Formula & Symmetry & System & Method & Result \\
\hline
ZrPt6Cu & P4/mmm & - & r2SCAN meta-GGA & shear modulus G 84.1 GPa; Young's modulus of elasticity 226 GPa; Poisson's ratio 0.34; mass density 17.9 g/cm³; inverse volume compressibility 240 GPa; universal elastic anisotropy index 0.33 \\
cubic Sr4Al6O12Se & I-43m & - & r2SCAN meta-GGA & peak center of the strongest Raman line 97 cm⁻¹; strongest Raman peak area as % of total spectral area 38; Raman scattering efficiency S of the strongest mode 46 ×10⁻⁹ per cm per sr; differential Raman cross section per unit volume summed over all lines 120 ×10⁻⁹ per cm per sr; average high-frequency dielectric constant ε∞ 2.76 \\
cubic CsNi2F6 & Fd-3m & - & r²SCAN+U & average frequency weighted by the Cs partial VDOS 50 cm⁻¹; average frequency weighted by the Ni partial VDOS 283 cm⁻¹; average frequency weighted by the F partial VDOS 268 cm⁻¹ \\
tetragonal Cu4CrSe4 & I-42m & neutral Cu-on-Cr antisite defect, 36-site supercell, all Δμ = 0 relative to the elemental phases & r2SCAN meta-GGA & defect formation energy 1.0 eV \\
orthorhombic BiMn2O2(PO4) & Pnma & T = 300 K & r²SCAN+U & median heat-carrier speed in the least thermally conductive direction 1.8 km/s \\
RbBiH2F8 & P-1 & - & r²SCAN+rVV10 & energy above the convex hull 43 meV/atom; E_coh 3.41 eV per atom; mass density 4.25 g/cm³; formation energy with SOC -2.100 eV per atom \\
orthorhombic ZrTi2Te & Cmcm & - & r2SCAN meta-GGA & plasma energy 2.06 eV; root mean square (RMS) electron velocity on the Fermi surface 2.17 ×10⁵ m/s; ρ·λ 27.4 ×10⁻¹⁶ Ω m²; lowest free-carrier plasma energy 1.89 eV; maximum plasma frequency 2.16 eV; resistivity × MFP along the best axis 24.9 ×10⁻¹⁶ Ω m² \\
CsCl-type TiIr & - & at 12 GPa & DFT-LDA & density of states N(E) averaged over approximately EF ± 0.2 eV 1.675 states/eV per atom \\